First-principles data

compound & space group & functional & result \\
\hline
Sc3Mg2In & P4/mmm & r²SCAN & E$_{hull}$ 32 meV/atom; cohesive energy of the solid 3.21 eV per atom; D(E$_F$) 0.82 per eV per atom; band value of the electronic specific heat coefficient 11.64 mJ/(mol K²); mass per unit volume 3.61 g/cm3 \\
CaCs$_2$InSb$_2$ & Ibam & r2SCAN+rVV10 & E$_{hull}$ 64 meV/atom; cohesive energy of the solid 2.72 eV per atom; D(E$_F$) 0.23 per eV per atom; band value of the electronic specific heat coefficient 3.24 mJ/(mol K²); mass per unit volume 4.57 g/cm3; heat of formation with spin-orbit effects included -0.725 eV per atom \\
Cu$_3$Pd$_{12}$Zn & P4/mmm & r²SCAN & E$_{hull}$ 14 meV/atom; cohesive energy of the solid 4.03 eV per atom; D(E$_F$) 0.98 per eV per atom; band value of the electronic specific heat coefficient 37.1 mJ/(mol K²); mass per unit volume 11.19 g/cm3 \\
AlAuV & P4/nmm & r²SCAN & E$_{hull}$ 67 meV/atom; cohesive energy of the solid 4.23 eV per atom; D(E$_F$) 0.48 per eV per atom; band value of the electronic specific heat coefficient 3.39 mJ/(mol K²); mass per unit volume 9.92 g/cm3 \\
AlGaRu$_2$ & P4/mmm & r²SCAN & E$_{hull}$ 1 meV/atom; cohesive energy of the solid 5.28 eV per atom; D(E$_F$) 0.80 per eV per atom; band value of the electronic specific heat coefficient 7.56 mJ/(mol K²); mass per unit volume 9.28 g/cm3 \\
AgSc$_2$ & Pnma & r²SCAN & E$_{hull}$ 0.0 meV/atom; cohesive energy of the solid 3.84 eV per atom; D(E$_F$) 0.72 per eV per atom; band value of the electronic specific heat coefficient 5.10 mJ/(mol K²); mass per unit volume 5.04 g/cm3 \\
Bi$_3$GePd$_{12}$ & P4/mmm & r²SCAN & E$_{hull}$ 48 meV/atom; cohesive energy of the solid 3.99 eV per atom; D(E$_F$) 0.69 per eV per atom; band value of the electronic specific heat coefficient 26.1 mJ/(mol K²); mass per unit volume 12.32 g/cm3; heat of formation with spin-orbit effects included -0.203 eV per atom \\
CrPt$_2$ & I4/mmm & r²SCAN & E$_{hull}$ 0.0 meV/atom; cohesive energy of the solid 5.36 eV per atom; D(E$_F$) 0.56 per eV per atom; band value of the electronic specific heat coefficient 3.93 mJ/(mol K²); mass per unit volume 16.83 g/cm3; heat of formation with spin-orbit effects included -0.393 eV per atom \\
U$_{2}$RuC$_{2}$ & I4/mmm & r²SCAN & E$_{hull}$ 0.0 meV/atom; cohesive energy of the solid 6.82 eV per atom; D(E$_F$) 0.43 per eV per atom; band value of the electronic specific heat coefficient 5.10 mJ/(mol K²); mass per unit volume 13.4 g/cm3; heat of formation with spin-orbit effects included -0.417 eV per atom \\
LaPt4Al & Cmmm & r²SCAN & E$_{hull}$ 0.0 meV/atom; cohesive energy of the solid 6.14 eV per atom; D(E$_F$) 0.28 per eV per atom; band value of the electronic specific heat coefficient 3.96 mJ/(mol K²); mass per unit volume 14.29 g/cm3; heat of formation with spin-orbit effects included -1.063 eV per atom \\
BiO$_8$Sc$_2$W & Cmmm & r²SCAN & E$_{hull}$ 81 meV/atom; cohesive energy of the solid 6.04 eV per atom; D(E$_F$) 0.14 per eV per atom; band value of the electronic specific heat coefficient 3.8 mJ/(mol K²); mass per unit volume 6.75 g/cm3; heat of formation with spin-orbit effects included -2.576 eV per atom \\
Mg3NiAg2In3 & P-62m & r²SCAN & E$_{hull}$ 3 meV/atom; cohesive energy of the solid 2.71 eV per atom; D(E$_F$) 0.35 per eV per atom; band value of the electronic specific heat coefficient 7.47 mJ/(mol K²); mass per unit volume 6.70 g/cm3 \\
AgGe$_2$PdSr & I-4m2 & r²SCAN & E$_{hull}$ 31 meV/atom; cohesive energy of the solid 3.82 eV per atom; D(E$_F$) 0.43 per eV per atom; band value of the electronic specific heat coefficient 5.10 mJ/(mol K²); mass per unit volume 7.22 g/cm3 \\
GaIrZn$_2$ & P6$_3$/mmc & r²SCAN & E$_{hull}$ 28 meV/atom; cohesive energy of the solid 3.55 eV per atom; D(E$_F$) 0.46 per eV per atom; band value of the electronic specific heat coefficient 4.32 mJ/(mol K²); mass per unit volume 10.62 g/cm3; heat of formation with spin-orbit effects included -0.321 eV per atom \\
Ag$_5$Au$_5$Mg$_2$ & C2/m & r²SCAN & E$_{hull}$ 46 meV/atom; cohesive energy of the solid 3.12 eV per atom; D(E$_F$) 0.25 per eV per atom; band value of the electronic specific heat coefficient 7.2 mJ/(mol K²); mass per unit volume 12.49 g/cm3; heat of formation with spin-orbit effects included -0.216 eV per atom \\
PtSr$_4$Zn$_3$ & Pmm2 & r²SCAN & E$_{hull}$ 1 meV/atom; cohesive energy of the solid 2.58 eV per atom; D(E$_F$) 0.67 per eV per atom; band value of the electronic specific heat coefficient 12.64 mJ/(mol K²); mass per unit volume 5.15 g/cm3; heat of formation with spin-orbit effects included -0.406 eV per atom \\
AgIn$_3$La$_2$ & Pmm2 & r²SCAN & E$_{hull}$ 26 meV/atom; cohesive energy of the solid 3.59 eV per atom; D(E$_F$) 0.57 per eV per atom; band value of the electronic specific heat coefficient 8.04 mJ/(mol K²); mass per unit volume 7.32 g/cm3 \\
Eu3NPb & No. 221 & r2SCAN+rVV10 & E$_{hull}$ 0.0 meV/atom; cohesive energy of the solid 4.05 eV per atom; D(E$_F$) 1.89 per eV per atom; band value of the electronic specific heat coefficient 22.25 mJ/(mol K²); mass per unit volume 8.91 g/cm3; heat of formation with spin-orbit effects included -1.064 eV per atom \\
AlMg$_6$Sr$_2$ & C2/m & r²SCAN & E$_{hull}$ 65 meV/atom; cohesive energy of the solid 1.99 eV per atom; D(E$_F$) 0.44 per eV per atom; band value of the electronic specific heat coefficient 9.36 mJ/(mol K²); mass per unit volume 2.31 g/cm3 \\
Pd$_2$RuY$_4$ & R-3m & r²SCAN & E$_{hull}$ 62 meV/atom; cohesive energy of the solid 5.04 eV per atom; D(E$_F$) 0.51 per eV per atom; band value of the electronic specific heat coefficient 8.40 mJ/(mol K²); mass per unit volume 6.77 g/cm3 \\
InTl$_4$Y$_5$ & P4/mmm & r²SCAN & E$_{hull}$ 30 meV/atom; cohesive energy of the solid 3.62 eV per atom; D(E$_F$) 0.62 per eV per atom; band value of the electronic specific heat coefficient 14.7 mJ/(mol K²); mass per unit volume 8.48 g/cm3; heat of formation with spin-orbit effects included -0.536 eV per atom \\
As$_4$AuCu$_3$Sr$_2$ & P-4m2 & r²SCAN & E$_{hull}$ 36 meV/atom; cohesive energy of the solid 3.61 eV per atom; D(E$_F$) 0.37 per eV per atom; band value of the electronic specific heat coefficient 8.8 mJ/(mol K²); mass per unit volume 7.37 g/cm3; heat of formation with spin-orbit effects included -0.592 eV per atom \\
Ir$_3$SiY$_2$ & P6$_3$/mmc & r²SCAN & E$_{hull}$ 31 meV/atom; cohesive energy of the solid 6.71 eV per atom; D(E$_F$) 0.56 per eV per atom; band value of the electronic specific heat coefficient 7.86 mJ/(mol K²); mass per unit volume 12.5 g/cm3; heat of formation with spin-orbit effects included -0.989 eV per atom \\
CoFeGa$_2$ & I4/mmm & r²SCAN & E$_{hull}$ 103 meV/atom; cohesive energy of the solid 3.85 eV per atom; D(E$_F$) 0.29 per eV per atom; band value of the electronic specific heat coefficient 2.76 mJ/(mol K²); mass per unit volume 8.67 g/cm3 \\
BNbS & R-3m & r2SCAN+rVV10 & E$_{hull}$ 18 meV/atom; cohesive energy of the solid 6.44 eV per atom; D(E$_F$) 0.19 per eV per atom; band value of the electronic specific heat coefficient 1.38 mJ/(mol K²); mass per unit volume 5.33 g/cm3 \\
GaSc & I4$_1$/amd & r²SCAN & E$_{hull}$ 0.0 meV/atom; cohesive energy of the solid 4.12 eV per atom; D(E$_F$) 0.72 per eV per atom; band value of the electronic specific heat coefficient 3.40 mJ/(mol K²); mass per unit volume 4.79 g/cm3 \\
Y3Pd5 & P-62m & r²SCAN & E$_{hull}$ 25 meV/atom; cohesive energy of the solid 5.01 eV per atom; D(E$_F$) 0.49 per eV per atom; band value of the electronic specific heat coefficient 9.12 mJ/(mol K²); mass per unit volume 8.23 g/cm3 \\
La2Rh4Sn3As & P-4m2 & r²SCAN & E$_{hull}$ 82 meV/atom; cohesive energy of the solid 5.07 eV per atom; D(E$_F$) 0.51 per eV per atom; band value of the electronic specific heat coefficient 11.9 mJ/(mol K²); mass per unit volume 8.79 g/cm3; heat of formation with spin-orbit effects included -0.839 eV per atom \\
CaAu4Sn & F-43m & r²SCAN & E$_{hull}$ 62 meV/atom; cohesive energy of the solid 3.57 eV per atom; D(E$_F$) 0.20 per eV per atom; band value of the electronic specific heat coefficient 2.82 mJ/(mol K²); mass per unit volume 12.69 g/cm3; heat of formation with spin-orbit effects included -0.405 eV per atom \\
Bi$_2$Ge$_3$Se$_6$ & R3m & r2SCAN+rVV10 & E$_{hull}$ 78 meV/atom; cohesive energy of the solid 3.30 eV per atom; D(E$_F$) 0.16 per eV per atom; band value of the electronic specific heat coefficient 4.2 mJ/(mol K²); mass per unit volume 6.52 g/cm3; heat of formation with spin-orbit effects included -0.218 eV per atom \\
BiCoHf$_3$ & P2$_1$/m & r²SCAN & E$_{hull}$ 86 meV/atom; cohesive energy of the solid 5.45 eV per atom; D(E$_F$) 0.66 per eV per atom; band value of the electronic specific heat coefficient 7.80 mJ/(mol K²); mass per unit volume 12.85 g/cm3; heat of formation with spin-orbit effects included -0.221 eV per atom \\
MoNb$_3$W & C2/m & r²SCAN & E$_{hull}$ 20 meV/atom; cohesive energy of the solid 6.64 eV per atom; D(E$_F$) 0.73 per eV per atom; band value of the electronic specific heat coefficient 8.55 mJ/(mol K²); mass per unit volume 10.92 g/cm3; heat of formation with spin-orbit effects included -0.058 eV per atom \\